{"compound": "In2Al2N3As", "space_group": "C2", "system": "at the lattice parameters of In2Al2N3P", "method": "GW (G0W0 from HSE06)", "computed band gap [eV]": 1.18}